First-principles data

Task: estimate the r2SCAN with HSE06 band edges result for a F dopant on an O site (F(O)) in orthorhombic barium tetratitanate [Pmmn, no. 59] (on the 4e position, fractional coordinates 0.25, 0.6, 0.94) (remark: further charges may be stable).
Answer: unpaired-spin count for q = +1 0.00 and unpaired-spin count for q = 0 1

Task: estimate the r2SCAN+rVV10 result for trigonal Tl2SnAs2S6 [P-3, no. 147] (evaluated at temperature T = 300 K).
Answer: frequency below which phonons contribute 50% of κ_L in 100 nm grains 62 1/cm and frequency below which phonons contribute 90% of κ_L in 100 nm grains 300 1/cm